monoclinic CdMnWI7 (space group #12) by r2SCAN+U+rVV10 → volume of the unit cell 1464 Å³, number of atoms in the cell 40, volume per atom 36.60 Å³
AuAsS (space group Pca21) by r2SCAN+D3(BJ) → cell volume V 261.7 Å³, number of formula units Z 4, volume per atom 21.81 Å³
tetragonal La4TiN5 (space group #79) by r2SCAN → unit cell volume (20 atoms) 335.4 Å³
monoclinic Cs2Ga2SeTe3 (space group #5) by PBE0+SOC → volume of the conventional unit cell (16 atoms) 617.8 Å³, volume per atom 38.61 Å³
tetragonal RuRh4 (space group #87) by PBEsol → volume of the unit cell (Z = 2) 134.6 Å³
orthorhombic HfPtS2Se2 (space group #44) by PBE → unit-cell volume (Z = 4) 554.5 Å³
trigonal Ga3AlPAs3 (space group #156) by r2SCAN+SOC → unit cell volume 177.2 Å³, number of formula units Z 1
ScRuGa (space group P-62m) by PBEsol → unit cell volume (Z = 3) 142.8 Å³